{"compound": "Sc2SbS", "space_group": "R3m", "method": "DFT (PBEsol)", "conventional cell volume (hexagonal axes) [Å³]": 243.8, "number of atoms in the cell": 12, "volume per atom [Å³]": 20.32}
{"compound": "KPtO₂", "space_group": "P2/m", "method": "r2SCAN+rVV10", "unit cell volume [Å³]": 112.7, "number of atoms in the cell": 8}
{"compound": "Cs₂NiBr₅", "space_group": "I4mm", "method": "MS1", "volume of the unit cell [Å³]": 638.1, "number of formula units Z": 2}
{"compound": "LiCo₃O₆", "space_group": "C2/m", "method": "PET-OMat-S (machine-learned potential)", "cell volume (Z = 2) [Å³]": 202.3}
{"compound": "GaIBr₂", "space_group": "C2/m", "method": "r2SCAN+D4", "unit cell volume [Å³]": 610.2, "number of atoms in the cell": 16, "volume per atom [Å³]": 38.14}
{"compound": "CaPd₂Si₂", "space_group": "I4/mmm", "method": "r2SCANh", "volume of the conventional unit cell (Z = 2) [Å³]": 173.2, "volume per atom [Å³]": 17.32}
{"compound": "Ti₂Rh₆B", "space_group": "Fm3̄m", "method": "DFT (r2SCAN)", "unit cell volume (Z = 4) [Å³]": 481.3, "volume per atom [Å³]": 13.37}
{"compound": "CdSnAsSb", "space_group": "Cc", "method": "r2SCAN+D3(BJ)-ATM", "unit cell volume (16 atoms) [Å³]": 498.0}